Computed values

Q: What does r²SCAN give for La-123 (Ba2LaCu3O7)?
A: The mean atomic volume is 13.8 Å³/atom.

Task: estimate the r²SCAN shifted to the HSE06 gap result for YCu2O4 (C2/c, no. 15).
Answer: refractive index at 589 nm at 60° to the c axis 3.18, n (λ = 589 nm, E at 17° to a) 3.73 and refractive index along the b axis at 589 nm 4.07

Q: What does r²SCAN + spin-orbit coupling give for n-type conduction in Bi2TeI (R-3m, no. 166) (remark: The undoped crystal's own electrons and holes change the coefficient by 10 μV/K or more up to 10²⁰ per cm³ at 300 K, up to 10²⁰ at 600 K and up to 10²⁰ at 900 K, and the second set's often at heavier doping and lower temperature too. Those values hang on the overlap, and on giving electrons and holes the same relaxation time. r2SCAN can close a real gap. HSE06 gives these bands no gap)?
A: The thermopower at 300 K for a doping level of 1e+19 cm⁻³ is -15 μV/K and the thermopower at 300 K for a doping level of 1e+20 cm⁻³ is -52 μV/K.

Task: estimate the PET-OMat-S (machine-learned potential) result for Ag2CdSnSTe3 (Cm, no. 8) (remark: without LO-TO splitting).
Answer: highest Γ-point phonon frequency 272 cm⁻¹